Computed values

r²SCAN shifted to the HSE06 gap predicts that cation-ordered rock-salt Li3NbO4 has a long-wavelength index of refraction of 1.98, a high-frequency dielectric constant of 3.91, a n(589 nm) of 2.02, an Abbe number of 35, an optical absorption edge at 1 μm⁻¹ (direct transitions only) of 5.54 eV and a calculated blueshift of the absorption onset from the bandgap of 0.03 eV.
HSE06 predicts that As2HfNbSi2 (P4mm, #99) has a heat of formation of -0.74 eV/atom.
r²SCAN gives the zirconia/largely disordered ReTl interface, with 2 O/nm² at the interface (remark: a learned potential made the glass) a work function of the separated electrode of 4.133 eV and an unrelaxed work of separation of 1.289 J m-2.
r²SCAN with spin–orbit coupling predicts that electrons in Ba3Si2P4 (C2/c) (remark: The undoped crystal's own electrons and holes change the coefficient by 10 μV/K or more up to 10¹⁸ per cm³ at 900 K, and the second set's often at heavier doping and lower temperature too. Those values hang on the gap, and on giving electrons and holes the same relaxation time. r2SCAN usually makes a gap too narrow. HSE06 gives these bands a gap of 1.24 eV) has a Seebeck coefficient at room temperature and a carrier concentration of 1e+18 cm⁻³ of -426 μV/K, a Seebeck coefficient at room temperature and a carrier concentration of 1e+19 cm⁻³ of -234 μV/K, a Seebeck coefficient at room temperature and a carrier concentration of 1e+20 cm⁻³ of -84 μV/K and a Seebeck coefficient at room temperature and a carrier concentration of 1e+21 cm⁻³ of -35 μV/K.